TaRhNi (P63/mmc) / PET-OMat-S (machine-learned potential) / minimum optical phonon frequency ω_min at the Γ point (imaginary modes negative) 72.94 1/cm
CsSbTe2 (R3m, #160) / PET-OMat-S (machine-learned potential) / minimum optical phonon frequency ω_min at the Γ point (imaginary modes negative) 41.98 1/cm
Zn2RuLa3 (P4/mmm, #123), -2.4% biaxial strain in the (001) plane / PBEsol / minimum optical phonon frequency ω_min at the Γ point (imaginary modes negative) 44.30 1/cm
NbAgRb2O4 (I-42m, #121) / HSE06 / minimum optical phonon frequency ω_min at the Γ point (imaginary modes negative) 28.81 1/cm
AlWC2 (P3m1, #156) / HSE06 / minimum optical phonon frequency ω_min at the Γ point (imaginary modes negative) 186.5 1/cm
CdPb3SeTe3 (Amm2, #38) / HSE06 / minimum optical phonon frequency ω_min at the Γ point (imaginary modes negative) 30.68 1/cm
W2HfC3 (P-3m1, #164) / PBEsol / minimum optical phonon frequency ω_min at the Γ point (imaginary modes negative) 73.44 1/cm
InLaSi2 (P-3m1, #164), -4.5% biaxial strain in the (11-20) plane / r2SCAN / minimum optical phonon frequency ω_min at the Γ point (imaginary modes negative) 63.01 1/cm